First-principles data

Q: What does AM05+SOC give for cubic ZrTiFe₄ intermetallic (space group F-43m) (remark: doubtful)?
A: The total magnetic moment per formula unit is 6.25 μB.

Q: What does PBE+U give for tetragonal Eu₂CoAu₈ intermetallic (space group P4/mmm) (remark: another spin order may be lower)?
A: The total magnetic moment per formula unit is 12.38 μB.

Q: What does HSE06 give for monoclinic La₃FeRu₂Co₆ intermetallic (space group C2/m) (remark: another spin order may be lower)?
A: The total magnetic moment per formula unit is 13.34 μB.

Task: estimate the r2SCAN+U+rVV10 result for TiH2Cl3 (space group P63/mmc).
Answer: total magnetic moment per formula unit 0.00 μB

Task: estimate the r2SCAN+rVV10 result for trigonal NaPt₂Te₃ (sodium platinum telluride) (space group P-3m1).
Answer: total magnetic moment per formula unit 0.00 μB

Task: estimate the r2SCAN+rVV10 result for cubic RaSrCaFeS₆ (space group F-43m) (remark: another spin order may be lower).
Answer: total magnetic moment per formula unit 3.54 μB

Q: What does r2SCANh give for trigonal LuCuS₂ (lutetium copper sulfide) (space group P3m1)?
A: The total magnetic moment per formula unit is 0.00 μB.

Q: What does HSE06 give for tetragonal Al₂WO₆ (aluminum tungsten oxide) (space group P4₂/mnm)?
A: The total magnetic moment per formula unit is 0.00 μB.

Task: estimate the r²SCAN result for orthorhombic Y₂CoIrGa intermetallic (space group Imm2).
Answer: total magnetic moment per formula unit 1.01 μB

Q: What does r²SCAN give for hexagonal Ta₂VMoC₄ (tantalum vanadium molybdenum carbide) (space group P6₃/mmc)?
A: The total magnetic moment per formula unit is 0.00 μB.

Task: estimate the PBE result for tetragonal BaBe₂SiAs (space group I4mm).
Answer: total magnetic moment per formula unit 0.00 μB

Q: What does r2SCAN+U give for monoclinic Bi₂CoRhO₆ (bismuth cobalt rhodium oxide) (space group P2₁/c)?
A: The total magnetic moment per formula unit is 2.0 μB.

Task: estimate the r2SCANh result for Ca2SnO4 (space group Pbam).
Answer: total magnetic moment per formula unit 0.00 μB

Task: estimate the r²SCAN result for Eu2Mg3H10 (space group C2/m).
Answer: total magnetic moment per formula unit 14.00 μB

Q: What does r2SCAN+rVV10 give for Fr2NaEuBr6 (space group Fm-3m)?
A: The total magnetic moment per formula unit is 0.00 μB.

Q: What does vdW-DF3-opt2 give for monoclinic GaSiAsSe (space group C2/m)?
A: The total magnetic moment per formula unit is 0.00 μB.